When Hf8Si(CN2)3N10 [P-3m1] is calculated with r2SCANh, the conventional cell volume is 352.8 Å³ and the number of formula units Z is 1.
We ran PET-OMAD-S (machine-learned potential) on Sn3Ge3Si2 [P3m1] and found that its conventional cell volume is 209.4 Å³, its number of atoms in the cell is 8 and its volume per atom is 26.17 Å³.
When Zr2TcIn [P4/mmm] is calculated with r2SCAN+rVV10, the cell volume V is 78.92 Å³ and the number of formula units Z is 1.
We ran optB88-vdW on W2NbAl5 [I4/mmm] and found that its conventional cell volume is 256.1 Å³ and its number of formula units Z is 2.
When MgZnGeSe4 [C2/m] is calculated with PBE, the unit-cell volume (Z = 4) is 684.0 Å³ and the volume per atom is 24.43 Å³.
We ran WC on Hf2PdAu [Fm-3m] and found that its volume of the conventional unit cell is 296.0 Å³ and its number of formula units Z is 4.
When MgV2I6 [C2/m] is calculated with r2SCAN+D3(BJ), the unit cell volume (Z = 2) is 593.4 Å³.
When VNi2Zn [P4/mmm] is calculated with PBEsol, the conventional cell volume is 45.84 Å³ and the number of atoms in the cell is 4.
We ran r2SCAN+D3(BJ) on NbReSe4 [Pm] and found that its cell volume is 124.8 Å³, its number of formula units Z is 1 and its volume per atom is 20.79 Å³.
We ran HISS on MgHgSn2Sb4 [I-4] and found that its cell volume (48 atoms) is 1634 Å³.
We ran MACE-MPA-0 (machine-learned potential) on BaPdZn2 [R3m] and found that its unit cell volume (hexagonal axes, 12 atoms) is 302.4 Å³ and its volume per atom is 25.20 Å³.
When Pb2CuH6 [I4/mmm] is calculated with PBEsol, the volume of the conventional unit cell (Z = 2) is 189.5 Å³.
We ran MACE-MPA-0 (machine-learned potential) on GaAl4Sb5 [Imm2] and found that its unit-cell volume is 597.7 Å³ and its number of formula units Z is 2.
We ran LAK on Li3VO4 [P-43m] and found that its unit cell volume (Z = 1) is 85.23 Å³.
We ran r2SCAN on Ba2Pd3PtTl2In2 [Pm] and found that its cell volume V (Z = 1) is 253.2 Å³.
We ran r2SCAN on HfZr2C3 [P-3m1] and found that its volume of the conventional unit cell (6 atoms) is 77.28 Å³.
When CdBr2 [R-3m] is calculated with LDA, the conventional cell volume (hexagonal axes, 18 atoms) is 478.6 Å³.
When Mg2Zn2Si4P3N5 [P1] is calculated with PBE, the cell volume is 221.7 Å³ and the number of formula units Z is 1.
We ran PET-OMat-S (machine-learned potential) on Ba2PbAl [R3m] and found that its volume of the conventional unit cell (hexagonal axes, 12 atoms) is 540.0 Å³ and its volume per atom is 45.00 Å³.
When LiYF4 [Cmcm] is calculated with r2SCAN0, the unit cell volume is 287.3 Å³ and the number of formula units Z is 4.
When Ca2PbO4 [Pbam] is calculated with PBE, the volume of the unit cell is 200.3 Å³ and the number of formula units Z is 2.
We ran r2SCAN on LiIrO2 [R-3m] and found that its conventional cell volume (hexagonal axes) is 117.8 Å³ and its number of formula units Z is 3.
When BeAg2PbSe4 [I-4] is calculated with PBEsol, the unit cell volume (Z = 2) is 392.4 Å³.
When Pb3S2Se [P21/m] is calculated with r2SCAN, the unit cell volume (Z = 2) is 331.0 Å³ and the volume per atom is 27.59 Å³.